DFT results

r2SCAN meta-GGA gives Pt8La3Sb (R3m) an interband contribution to ε2 at 0.5 eV of 64, an interband contribution to ε2 at 0.75 eV of 57, an interband contribution to ε2 at 1 eV of 23, an interband contribution to ε2 at 1.25 eV of 25, an interband contribution to ε2 at 1.5 eV of 21 and an interband contribution to ε2 at 2 eV of 23. r2SCAN meta-GGA gives Ga2ZnNi5 (Cmmm) an interband contribution to ε2 at 0.5 eV of 67, an interband contribution to ε2 at 0.75 eV of 85, an interband contribution to ε2 at 1 eV of 65, an interband contribution to ε2 at 1.25 eV of 49, an interband contribution to ε2 at 1.5 eV of 36 and an interband contribution to ε2 at 2 eV of 17. r2SCAN+rVV10 predicts that Ga2AuCuTe4 (I-42m) has an interband contribution to ε2 at 3 eV of 9.6 and an interband contribution to ε2 at 5 eV of 10. r2SCAN meta-GGA gives V5Si3B (P63/mcm) an interband contribution to ε2 at 3 eV of 13 and an interband contribution to ε2 at 5 eV of 9.8. r2SCAN meta-GGA predicts that PbHg4Li5 (P4/mmm) has an interband contribution to ε2 at 0.5 eV of 81, an interband contribution to ε2 at 0.75 eV of 58, an interband contribution to ε2 at 1 eV of 35, an interband contribution to ε2 at 1.25 eV of 21, an interband contribution to ε2 at 1.5 eV of 15 and an interband contribution to ε2 at 2 eV of 12. r2SCAN meta-GGA predicts that Al7Au3Sm (R-3c) has an interband contribution to ε2 at 0.5 eV of 21, an interband contribution to ε2 at 0.75 eV of 18, an interband contribution to ε2 at 1 eV of 28, an interband contribution to ε2 at 1.25 eV of 31, an interband contribution to ε2 at 1.5 eV of 29 and an interband contribution to ε2 at 2 eV of 32. r2SCAN+U predicts that cubic quadruple perovskite Mn7CaO12 has an interband contribution to ε2 at 3 eV of 1.9 and an interband contribution to ε2 at 5 eV of 6.9. r2SCAN meta-GGA predicts that TiNiRh4Zn2 (P4/mmm) has an interband contribution to ε2 at 3 eV of 22 and an interband contribution to ε2 at 5 eV of 7.1. r2SCAN meta-GGA predicts that AlPt4Sc3 (P4/mmm) has an interband contribution to ε2 at 0.5 eV of 40, an interband contribution to ε2 at 0.75 eV of 42, an interband contribution to ε2 at 1 eV of 29, an interband contribution to ε2 at 1.25 eV of 18, an interband contribution to ε2 at 1.5 eV of 14 and an interband contribution to ε2 at 2 eV of 8.6. r2SCAN+rVV10 gives YScTe2 (P-3m1) an interband contribution to ε2 at 0.5 eV of 27, an interband contribution to ε2 at 0.75 eV of 23, an interband contribution to ε2 at 1 eV of 19, an interband contribution to ε2 at 1.25 eV of 14, an interband contribution to ε2 at 1.5 eV of 12 and an interband contribution to ε2 at 2 eV of 5.0. r2SCAN meta-GGA predicts that ZrSc2P3 (Pnma) has an interband contribution to ε2 at 3 eV of 13 and an interband contribution to ε2 at 5 eV of 9.7. r2SCAN meta-GGA gives In9Ag2Sr3 (Immm) an interband contribution to ε2 at 3 eV of 14 and an interband contribution to ε2 at 5 eV of 3.7. r2SCAN meta-GGA gives Zn4PtSr (P-6m2) an interband contribution to ε2 at 3 eV of 7.5 and an interband contribution to ε2 at 5 eV of 5.6. r2SCAN meta-GGA predicts that Hf2Cu3Au (P4mm) has an interband contribution to ε2 at 3 eV of 13 and an interband contribution to ε2 at 5 eV of 12. r2SCAN meta-GGA gives Al2PdY6 (P4_2/mnm) an interband contribution to ε2 at 0.5 eV of 76, an interband contribution to ε2 at 0.75 eV of 47, an interband contribution to ε2 at 1 eV of 37, an interband contribution to ε2 at 1.25 eV of 27, an interband contribution to ε2 at 1.5 eV of 23 and an interband contribution to ε2 at 2 eV of 18. r2SCAN meta-GGA predicts that HfZrRuRh (F-43m) has an interband contribution to ε2 at 0.5 eV of 70, an interband contribution to ε2 at 0.75 eV of 35, an interband contribution to ε2 at 1 eV of 20, an interband contribution to ε2 at 1.25 eV of 17, an interband contribution to ε2 at 1.5 eV of 19 and an interband contribution to ε2 at 2 eV of 13. r2SCAN meta-GGA predicts that Ga4PdRh2Y (R-3m) has an interband contribution to ε2 at 0.5 eV of 58, an interband contribution to ε2 at 0.75 eV of 55, an interband contribution to ε2 at 1 eV of 43, an interband contribution to ε2 at 1.25 eV of 29, an interband contribution to ε2 at 1.5 eV of 18 and an interband contribution to ε2 at 2 eV of 14. r2SCAN meta-GGA predicts that Sc6Pd5In (Immm) has an interband contribution to ε2 at 0.5 eV of 68, an interband contribution to ε2 at 0.75 eV of 27, an interband contribution to ε2 at 1 eV of 14, an interband contribution to ε2 at 1.25 eV of 9.4, an interband contribution to ε2 at 1.5 eV of 7.7 and an interband contribution to ε2 at 2 eV of 6.4. r2SCAN meta-GGA gives Ir4MgLa2P3 (P-4m2) an interband contribution to ε2 at 0.5 eV of 20, an interband contribution to ε2 at 0.75 eV of 32, an interband contribution to ε2 at 1 eV of 23, an interband contribution to ε2 at 1.25 eV of 20, an interband contribution to ε2 at 1.5 eV of 18 and an interband contribution to ε2 at 2 eV of 15. r2SCAN meta-GGA gives Cu6La2P5 (I4/mmm) an interband contribution to ε2 at 0.5 eV of 76, an interband contribution to ε2 at 0.75 eV of 36, an interband contribution to ε2 at 1 eV of 25, an interband contribution to ε2 at 1.25 eV of 13, an interband contribution to ε2 at 1.5 eV of 10 and an interband contribution to ε2 at 2 eV of 8.4. r2SCAN meta-GGA gives AgCu7 (Cmmm) an interband contribution to ε2 at 0.5 eV of 24, an interband contribution to ε2 at 0.75 eV of 5.2, an interband contribution to ε2 at 1 eV of 2.0, an interband contribution to ε2 at 1.25 eV of 1.0, an interband contribution to ε2 at 1.5 eV of 0.64 and an interband contribution to ε2 at 2 eV of 7.0. r2SCAN meta-GGA predicts that AlPt6Pd2 (P4_2/mnm) has an interband contribution to ε2 at 0.5 eV of 142, an interband contribution to ε2 at 0.75 eV of 78, an interband contribution to ε2 at 1 eV of 48, an interband contribution to ε2 at 1.25 eV of 38, an interband contribution to ε2 at 1.5 eV of 29 and an interband contribution to ε2 at 2 eV of 20. r2SCAN meta-GGA predicts that Pd2La2SiAs (P-6m2) has an interband contribution to ε2 at 0.5 eV of 26, an interband contribution to ε2 at 0.75 eV of 28, an interband contribution to ε2 at 1 eV of 27, an interband contribution to ε2 at 1.25 eV of 22, an interband contribution to ε2 at 1.5 eV of 17 and an interband contribution to ε2 at 2 eV of 11. r2SCAN meta-GGA gives InCd2Pd (P6_3/mmc) an interband contribution to ε2 at 0.5 eV of 19, an interband contribution to ε2 at 0.75 eV of 8.7, an interband contribution to ε2 at 1 eV of 15, an interband contribution to ε2 at 1.25 eV of 17, an interband contribution to ε2 at 1.5 eV of 25 and an interband contribution to ε2 at 2 eV of 29. r2SCAN meta-GGA predicts that PtNi2Co (P4/mmm) has an interband contribution to ε2 at 0.5 eV of 48, an interband contribution to ε2 at 0.75 eV of 38, an interband contribution to ε2 at 1 eV of 32, an interband contribution to ε2 at 1.25 eV of 34, an interband contribution to ε2 at 1.5 eV of 33 and an interband contribution to ε2 at 2 eV of 29. r2SCAN meta-GGA gives Sc4P2SeS (I-4m2) an interband contribution to ε2 at 0.5 eV of 12, an interband contribution to ε2 at 0.75 eV of 14, an interband contribution to ε2 at 1 eV of 5.1, an interband contribution to ε2 at 1.25 eV of 2.7, an interband contribution to ε2 at 1.5 eV of 1.9 and an interband contribution to ε2 at 2 eV of 4.0. r2SCAN meta-GGA gives TiZr4SiSb2 (I4/mcm) an interband contribution to ε2 at 3 eV of 13 and an interband contribution to ε2 at 5 eV of 12. r2SCAN meta-GGA predicts that Ru6ScY5 (Immm) has an interband contribution to ε2 at 3 eV of 8.9 and an interband contribution to ε2 at 5 eV of 11. r2SCAN meta-GGA predicts that InAgCu2 (Fm-3m) has an interband contribution to ε2 at 0.5 eV of 8.6, an interband contribution to ε2 at 0.75 eV of 2.3, an interband contribution to ε2 at 1 eV of 0.97, an interband contribution to ε2 at 1.25 eV of 0.53, an interband contribution to ε2 at 1.5 eV of 0.33 and an interband contribution to ε2 at 2 eV of 0.17. r2SCAN meta-GGA predicts that MgPd6Sb (P4/mmm) has an interband contribution to ε2 at 3 eV of 12 and an interband contribution to ε2 at 5 eV of 5.6. r2SCAN meta-GGA gives NbTaSi2As2 (P4mm) an interband contribution to ε2 at 0.5 eV of 29, an interband contribution to ε2 at 0.75 eV of 23, an interband contribution to ε2 at 1 eV of 18, an interband contribution to ε2 at 1.25 eV of 16, an interband contribution to ε2 at 1.5 eV of 13 and an interband contribution to ε2 at 2 eV of 17. r2SCAN meta-GGA predicts that Zn4Ca (I4/mmm) has an interband contribution to ε2 at 3 eV of 4.7 and an interband contribution to ε2 at 5 eV of 4.5.